fluorite-type CoSi2 [Fm-3m]
functional: DFT (r2SCAN)
heat capacity at constant pressure (T = 300 K): 64.8 J/(mol K)
specific heat capacity at room temperature: 0.562 J g⁻¹ K⁻¹
Cel: 0.6 J/(mol K)
observed: heat capacity 65.47 J/(mol K) (298.15 K)

Sc2FeAl4Ge2 [No. 139]
functional: PBEsol+DMFT
coefficient of the T-linear term in the electronic heat capacity: 10.440 mJ/(mol K²)

Fe2Sb3 [No. 167], -0.75% biaxial strain in the (0001) plane
functional: PBEsol+DMFT
coefficient of the T-linear term in the electronic heat capacity: 17.550 mJ/(mol K²)

Cs2Ni2US4 [No. 12]
functional: DFT (r2SCAN)
hull distance: 34 meV/atom
cohesive energy: 4.36 eV per atom
DOS(EF): 0.45 per eV per atom
γ_band: 9.45 mJ/(mol K²)
theoretical density: 5.66 g/cc
spin-orbit-corrected formation energy per atom: -1.258 eV per atom

HfMoSn2Se8 [No. 12], -0.75% biaxial strain in the (010) plane
functional: PBEsol+DMFT
coefficient of the T-linear term in the electronic heat capacity: 37.04 mJ/(mol K²)

V4SSe6Te [No. 8]
functional: PBEsol+DMFT
coefficient of the T-linear term in the electronic heat capacity: 62.30 mJ/(mol K²)

Zr6CrSb2 [P-62m], -1% uniaxial strain along [1-100]
functional: PBEsol+DMFT
coefficient of the T-linear term in the electronic heat capacity: 17.631 mJ/(mol K²)

Ti2Au2In [P4/mbm]
functional: DFT (r2SCAN)
hull distance: 41 meV/atom
cohesive energy: 4.10 eV per atom
DOS(EF): 0.38 per eV per atom
γ_band: 4.45 mJ/(mol K²)
theoretical density: 10.94 g/cc
spin-orbit-corrected formation energy per atom: -0.416 eV per atom

Mn3FeN3 [No. 194]
functional: DFT (r2SCAN)
hull distance: 90 meV/atom
cohesive energy: 4.52 eV per atom
DOS(EF): 0.33 per eV per atom
γ_band: 5.46 mJ/(mol K²)
theoretical density: 5.36 g/cc

Mg6Ag2Zn [No. 164]
functional: DFT (r2SCAN)
hull distance: 44 meV/atom
cohesive energy: 2.04 eV per atom
DOS(EF): 0.29 per eV per atom
γ_band: 6.12 mJ/(mol K²)
theoretical density: 4.12 g/cc

YMgRh2 [No. 123]
functional: DFT (r2SCAN)
hull distance: 22 meV/atom
cohesive energy: 4.86 eV per atom
DOS(EF): 0.34 per eV per atom
γ_band: 3.24 mJ/(mol K²)
theoretical density: 7.64 g/cc

rocksaline MgMoN2, at 6 GPa
functional: DFT (r2SCAN)
S at 298.15 K: 46.48 J/(mol K)